Crystal; Symmetry; Functional; Remark; Result
IrAuAg2; Pmm2; optB88-vdW; -; volume of the unit cell (Z = 1) 67.32 Å³
Li2CuP (lithium copper phosphide); P6_3/mmc; r2SCAN; -; "unit cell volume (Z = 2) 107.0 Å³; volume per atom 13.37 Å³"
TaReSi; Ima2; r2SCAN; -; "volume of the conventional unit cell 535.7 Å³; number of formula units Z 12; volume per atom 14.88 Å³"
HfAs (hafnium arsenide); Cmcm; PET-MAD-S 1.6 (machine-learned potential); -; "volume of the unit cell 463.9 Å³; number of formula units Z 12; volume per atom 19.33 Å³"
intermetallic HoIr2; Fd-3m; vdW-DF-cx; -; "unit cell volume 418.6 Å³; number of formula units Z 8; volume per atom 17.44 Å³"
C10H14ClN5O4; P2_1/m; r²SCAN+rVV10; -; "cell volume V 616.8 Å³; number of formula units Z 2"
intermetallic Pt8CuAg; P4/m; optB86b-vdW; -; "unit cell volume (Z = 1) 151.8 Å³; volume per atom 15.18 Å³"
Ir2PtNiSi4 (iridium platinum nickel silicide); Pm; LAK; -; unit cell volume (8 atoms) 113.7 Å³
intermetallic Cs3KAu2Bi2; Pm; PBEsol; -; "unit cell volume 322.9 Å³; number of atoms in the cell 8"
Nb5Ge3; I4/mcm; PBEsol; -; "cell volume 526.8 Å³; number of formula units Z 4; volume per atom 16.46 Å³"
MgAg2TiSe4; I-4; PBEsol; -; "volume of the conventional unit cell 404.2 Å³; number of formula units Z 2; volume per atom 25.26 Å³"
HgHfN2 (mercury hafnium nitride); P3m1; B3PW91; -; "unit cell volume 55.96 Å³; number of formula units Z 1; volume per atom 13.99 Å³"
intermetallic MgIrAgIn; F-43m; HSE06; -; volume of the conventional unit cell (16 atoms) 273.4 Å³
Fe7Co3Al10; P2/m; PBEsol; -; "unit cell volume 228.4 Å³; number of formula units Z 1"
SrMgS2; P4/mmm; HSE06; -; unit cell volume (Z = 1) 92.51 Å³
Cs2TlAs (cesium thallium arsenide); P2_1/m; r2SCAN; -; "cell volume V 332.2 Å³; number of atoms in the cell 8"
SrZrN2; R-3m; vdW-DF2; -; volume of the unit cell (hexagonal axes, 12 atoms) 187.0 Å³
Sn3S2Se4; Cm; r²SCAN+D3(BJ); -; "unit-cell volume (Z = 2) 453.8 Å³; volume per atom 25.21 Å³"
intermetallic LaPdAl; P-6m2; SevenNet-0 (machine-learned potential); doubtful: it relaxed to a cell whose proportions differ from the given one's by over 8%; volume of the unit cell (3 atoms) 69.43 Å³
Mg8Pt4Pd2ZnIn; P2/m; PET-MAD-S 1.6 (machine-learned potential); -; volume of the conventional unit cell (Z = 1) 260.8 Å³
NbMn; R-3m; PET-OMat-S (machine-learned potential); -; unit cell volume (hexagonal axes, 6 atoms) 89.76 Å³
intermetallic Ti3Fe2Ni; P4/mmm; r2SCAN; -; "volume of the conventional unit cell 79.74 Å³; number of atoms in the cell 6"
Li2NbO3 (lithium niobium oxide); Immm; PBEsol; -; unit cell volume (12 atoms) 108.5 Å³
CaLa7Bi7TeO32; P2; r2SCAN; -; "cell volume 702.7 Å³; number of atoms in the cell 48"